* Sr6Y2Al4O15 (C2, #5): DFT-r2SCAN volume of the unit cell (54 atoms) 775.4 Å³
* NbAl3CN3 (P3m1, #156): PET-OMat-S (machine-learned potential) volume of the unit cell (8 atoms) 76.96 Å³
* C16H17NO4SZn (P21, #4): r2SCAN+rVV10 volume of the unit cell (80 atoms) 784.0 Å³, volume per atom 9.800 Å³
* Na4Cu5O10 (C2/m, #12): DFT-r2SCAN volume of the unit cell 454.9 Å³, number of atoms in the cell 38
* HfNbO4 (P-4m2, #115): DFT-r2SCAN volume of the unit cell 65.30 Å³, number of formula units Z 1
* YGa5AlN7 (R3m, #160): SevenNet-l3i5 (machine-learned potential) volume of the unit cell (hexagonal axes) 430.2 Å³, number of formula units Z 3
* diiron nitride (P-31m, #162): DFT-PBE volume of the unit cell (Z = 3) 84.47 Å³
* AgBiP2S6 (P-1, #2): revPBE+D3 volume of the unit cell (Z = 2) 407.4 Å³
* KYS2 (P-3m1): PET-OMAD-S+D3(BJ) (machine-learned potential) volume of the unit cell 97.26 Å³, number of atoms in the cell 4
* Au2Al (Pnma): PET-OMat-S (machine-learned potential) volume of the unit cell 202.6 Å³, number of formula units Z 4
* CrTaS2Se2 (P3m1, #156): r2SCAN+rVV10 volume of the unit cell 115.7 Å³, number of formula units Z 1
* CdAlBr5 (Immm, #71): DFT (LDA) volume of the unit cell (Z = 2) 401.4 Å³
* zinc-blende MnN (F-43m): PET-OMat-S (machine-learned potential) volume of the unit cell (8 atoms) 79.71 Å³, volume per atom 9.964 Å³
* InSbSTe2 (Cm, #8): DFT-PBEsol volume of the unit cell (20 atoms) 556.9 Å³
* BiSb5Se9 (P31m): rev-vdW-DF2 volume of the unit cell 422.5 Å³, number of formula units Z 1
* Hf2CrIn (P4/mmm, #123): DFT-PBEsol volume of the unit cell (Z = 1) 74.11 Å³
* silver aluminium oxide (P63/mmc, #194): WC volume of the unit cell 88.80 Å³, number of formula units Z 2
* (As4S4)(SBr2) (P1, #1): r2SCAN+D4 volume of the unit cell 316.0 Å³, number of atoms in the cell 11
* Ce7Ni3 (P63mc, #186): AM05 volume of the unit cell (Z = 2) 440.0 Å³
* monoclinic UFeGe: DFT-r2SCAN volume of the unit cell (12 atoms) 215.8 Å³, volume per atom 17.98 Å³
* Ag2MoI4O14 (C2/c, #15): optB88-vdW volume of the unit cell (Z = 4) 1231 Å³
* BaPtGe3 (I4mm, #107): SOGGA11 volume of the unit cell (10 atoms) 219.1 Å³
* calcium gallogermanate (C2, #5): DFT-r2SCAN volume of the unit cell (Z = 2) 562.6 Å³
* CdCu3S2Se2 (P3m1, #156): PET-OMAD-S (machine-learned potential) volume of the unit cell 158.5 Å³, number of atoms in the cell 8